{"compound": "V5Te4", "space_group": "C2/m", "method": "r²SCAN+rVV10", "unit-cell volume (18 atoms) [Å³]": 386.8, "volume per atom [Å³]": 21.49}
{"compound": "ordered LiBa0.5Sr0.25Ca0.25Bi", "space_group": "C2/m, monoclinic", "method": "r2SCAN meta-GGA", "cell volume [Å³]": 730.4, "number of atoms in the cell": 24}